DFT results

M-type lutetium tantalate (#15)
functional: DFT-r2SCAN
cell volume (24 atoms): 284.0 Å³
volume per atom: 11.83 Å³

Li₇Rh (#225)
functional: PET-OMat-S (machine-learned potential)
cell volume (32 atoms): 497.9 Å³

silver hexafluorotitanate (#162)
functional: DFT (LDA)
cell volume (Z = 1): 121.6 Å³
volume per atom: 13.51 Å³

SrPb3 (Pm-3m)
functional: DFT-PBEsol
cell volume (Z = 1): 120.6 Å³

bismuth selenobromide (#11)
functional: r2SCAN+D3(BJ)
cell volume: 192.5 Å³
number of atoms in the cell: 6

In₈Al₂N₈BiSb (#6)
functional: DFT-r2SCAN
cell volume (20 atoms): 358.7 Å³

TiBrCl (#8)
functional: r2SCAN+D3(BJ)
cell volume: 376.1 Å³
number of formula units Z: 6
volume per atom: 20.90 Å³

VTiGe₂ (#47)
functional: DFT-PBE
cell volume (Z = 1): 61.37 Å³